r²SCAN predicts that the (001) surface plane of tetragonal Ru2GdP2 (I4/mmm) (top layer P, then 2 Ru and, on the other side, top layer Gd, then P) has a mean specific surface energy of 1.20 J/m^2 and a directionally averaged mean tensile surface stress f of 0.6 N/m. r²SCAN gives the (110) surface of C15 ScIr2 (Fd-3m) (ending in half a plane of Ir over ScIr) a mean specific surface energy of 2.28 J/m^2 and a directionally averaged mean tensile surface stress f of 2.2 N/m. r²SCAN gives the (001) surface of Cu3AsSe2S2 (C2) (ending in Cu over Se and, on the other side, ending in Se over Cu) a mean specific surface energy of 0.43 J/m^2 and a directionally averaged mean tensile surface stress f of 0.0 N/m. r²SCAN gives the (110) surface plane of orthorhombic MoTi4Ba5O15 (Cmmm) (top layer O (out of TiO2), then O (out of BaO), MoO (out of MoO2), Ba (out of BaO) and TiO2 and, on the other side, top layer O (out of BaO), then O (out of MoO2), Ba (out of BaO), TiO (out of TiO2) and BaO) a mean specific surface energy of 1.41 J/m^2 and a directionally averaged mean tensile surface stress f of 0.2 N/m. r²SCAN gives the (001) surface plane of monoclinic Mn4As3 (C2/m) (top layer half a layer of Mn, then As, Mn, As, Mn and Mn and, on the other side, top layer half a layer of Mn, then MnAs) a mean specific surface energy of 0.79 J/m^2 and a directionally averaged mean tensile surface stress f of 0.4 N/m. r²SCAN predicts that the (011) surface plane of orthorhombic Ga3Rh4Co (Pmmm) (top layer half a layer of CoRh, then RhGa) has a mean specific surface energy of 2.13 J/m^2 and a directionally averaged mean tensile surface stress f of 1.4 N/m. r²SCAN gives the (001) surface of AuAl (P21/m) (ending in half a plane of Al over Au and, on the other side, ending in half a plane of Al over Al and Au) a mean specific surface energy of 1.22 J/m^2 and a directionally averaged mean tensile surface stress f of 1.0 N/m. r²SCAN predicts that the (111) surface plane of cubic NiLaSb (F-43m) (top layer half a layer of La, then Sb and, on the other side, top layer half a layer of La, then Ni) has a mean specific surface energy of 1.32 J/m^2, an energy of filled surface states above the top of the valence band of 0.25 eV and a directionally averaged mean tensile surface stress f of 1.6 N/m. r²SCAN predicts that the (001) surface plane of tetragonal Co9Si4B2 (I-42m) (top layer 2 Si, then 8 Co and, on the other side, top layer CoB2, then 2 Si) has a mean specific surface energy of 2.16 J/m^2 and a directionally averaged mean tensile surface stress f of 1.0 N/m. r²SCAN predicts that the (021) surface plane of monoclinic Al7BN8 (Cm) (top layer Al3BN4, then Al4N3 and, on the other side, top layer N, then Al4N3) has a mean specific surface energy of 2.03 J/m^2, an energy of filled surface states above the top of the valence band of 0.97 eV, an unoccupied surface-state position below the conduction band edge of 1.34 eV and a directionally averaged mean tensile surface stress f of -1.6 N/m. r²SCAN gives the (10-11) surface plane of rhombohedral Mo3W (R-3m) (top layer WMo, then 2 Mo and, on the other side, top layer 2 Mo, then WMo) a mean specific surface energy of 3.29 J/m^2 and a directionally averaged mean tensile surface stress f of 3.0 N/m. r²SCAN gives the (111) surface plane of cubic Ir3Ba2O9 (I23) (top layer 3 O, then Ir3O6 and, on the other side, top layer BaO3, then 3 O) a mean specific surface energy of 1.10 J/m^2 and a directionally averaged mean tensile surface stress f of 0.1 N/m. r²SCAN predicts that the (100) surface of Er5Mg24 (I-43m) (ending in Er over 2 Mg and, on the other side, ending in 2 Mg over 4 Mg) has a mean specific surface energy of 0.90 J/m^2 and a directionally averaged mean tensile surface stress f of 0.4 N/m. r²SCAN predicts that the (11-21) surface plane of hexagonal Zn3Ni2Sc3 (P-62m) (top layer Zn, then 2 Ni and, on the other side, top layer Sc, then 2 Zn) has a mean specific surface energy of 1.38 J/m^2 and a directionally averaged mean tensile surface stress f of 0.3 N/m. r2SCAN+U gives the (100) surface plane of beta-VSr2O4 (top layer O, then SrO, V, O, O, V, SrO, O, O, Sr, SrO, SrO, VO, O, O, VO, SrO, SrO, Sr, O and O and, on the other side, top layer O, then Sr, SrO, SrO, VO, O, O, VO, SrO, SrO, Sr, O and SrO2) (remark: The ionisation energy lies outside the usual range, so it may be wrong) a mean specific surface energy of 0.90 J/m^2, an energy of filled surface states above the top of the valence band of 0.36 eV, an unoccupied surface-state position below the conduction band edge of 0.21 eV and a directionally averaged mean tensile surface stress f of 0.2 N/m. r²SCAN predicts that the (100) surface plane of tetragonal Sn3Pt4MgSr2 (P-4m2) (top layer SrMgPt2Sn, then SrPt2Sn2 and, on the other side, top layer SrPt2Sn2, then SrMgPt2Sn) has a mean specific surface energy of 0.88 J/m^2 and a directionally averaged mean tensile surface stress f of 1.0 N/m. r²SCAN gives the (20-1) surface plane of monoclinic trinickel tetraselenide (top layer Se, then Ni and, on the other side, top layer Ni, then Se) a mean specific surface energy of 0.54 J/m^2 and a directionally averaged mean tensile surface stress f of 2.1 N/m. r²SCAN predicts that the (100) surface plane of monoclinic Re2ScO6 (P21/c) (top layer O, then Sc and, on the other side, top layer O, then Re) has a mean specific surface energy of 1.98 J/m^2 and a directionally averaged mean tensile surface stress f of 1.0 N/m. r²SCAN predicts that the (100) surface plane of monoclinic Ti3La6O5Se9 (C2/m) (top layer Se, then Se and La and, on the other side, top layer LaSe2, then La) has a mean specific surface energy of 0.76 J/m^2 and a directionally averaged mean tensile surface stress f of 0.1 N/m. r²SCAN gives the (101) surface plane of tetragonal Cu2RhHf (I4/mmm) (top layer Hf, then Cu and, on the other side, top layer Cu, then Rh) a mean specific surface energy of 2.41 J/m^2 and a directionally averaged mean tensile surface stress f of 2.1 N/m. r²SCAN predicts that the (10-10) surface of Zr3Pd2PtIn3 (P-62m) (ending in In over Pd and, on the other side, ending in ZrPtIn over In) has a mean specific surface energy of 1.72 J/m^2 and a directionally averaged mean tensile surface stress f of 2.1 N/m. r²SCAN gives the (13-3) surface plane of monoclinic Zn3SeS2 (Cc) (top layer Zn3SeS2, then Zn3SeS2) a mean specific surface energy of 0.50 J/m^2 and a directionally averaged mean tensile surface stress f of 0.3 N/m. r²SCAN predicts that the (100) surface of CaYPt4Si4 (P4mm) (ending in YPt2Si2 over CaPt2Si2 and, on the other side, ending in CaPt2Si2 over YPt2Si2) has a mean specific surface energy of 1.29 J/m^2 and a directionally averaged mean tensile surface stress f of 2.3 N/m. r²SCAN predicts that the (0001) surface of SrPd3Al2 (P6/mmm) (ending in SrAl2 over 3 Pd and, on the other side, ending in 3 Pd over SrAl2) has a mean specific surface energy of 1.49 J/m^2 and a directionally averaged mean tensile surface stress f of 0.6 N/m. r²SCAN gives the (11-20) surface plane of hexagonal InPdDy (P-62m) (top layer In, then 2 Dy and, on the other side, top layer 2 In, then 3 Pd) a mean specific surface energy of 1.31 J/m^2 and a directionally averaged mean tensile surface stress f of 1.0 N/m. r2SCAN+rVV10 predicts that the (101) surface plane of orthorhombic SnCu2Te3 (Imm2) (top layer 2 Cu, then Sn and, on the other side, top layer 2 Te, then Te) has a mean specific surface energy of 0.41 J/m^2 and a directionally averaged mean tensile surface stress f of 0.5 N/m. r²SCAN gives the (001) surface plane of orthorhombic Sn3Pd (Cmce) (top layer Sn (out of 3 Sn), then 2 Pd and, on the other side, top layer 2 Sn (out of 3 Sn), then 3 Sn, 2 Pd, 3 Sn, 3 Sn and 2 Pd) a mean specific surface energy of 0.67 J/m^2 and a directionally averaged mean tensile surface stress f of 0.3 N/m. r2SCAN+rVV10 gives the (101) surface plane of tetragonal In2AsP (I-42d) (top layer half a layer of As, then In) a mean specific surface energy of 0.97 J/m^2 and a directionally averaged mean tensile surface stress f of 1.3 N/m. r²SCAN gives the (110) surface of Ca3N2 (Ia-3) (ending in Ca2N over Ca2N2 and, on the other side, ending in N over 3 Ca) a mean specific surface energy of 0.99 J/m^2, an energy of filled surface states above the top of the valence band of 0.24 eV, an unoccupied surface-state position below the conduction band edge of 0.47 eV and a directionally averaged mean tensile surface stress f of 0.7 N/m. r2SCAN+rVV10 gives the (11-20) surface of C2H5CuINS (P31c) (ending in Cu over Cu and I and, on the other side, ending in H over 2 H) a mean specific surface energy of 0.26 J/m^2, an energy of filled surface states above the top of the valence band of 0.37 eV and a directionally averaged mean tensile surface stress f of 0.0 N/m. r²SCAN gives the (101) surface plane of tetragonal Pd2EuP2 (I4/mmm) (top layer Pd, then P and, on the other side, top layer Eu, then Pd) a mean specific surface energy of 1.14 J/m^2 and a directionally averaged mean tensile surface stress f of 1.1 N/m. r²SCAN gives the (100) surface plane of cubic Be13Gd (Fm-3c) (top layer Gd, then 2 Be and, on the other side, top layer 2 Be, then 2 Be and 5 Be) a mean specific surface energy of 2.31 J/m^2 and a directionally averaged mean tensile surface stress f of 1.6 N/m.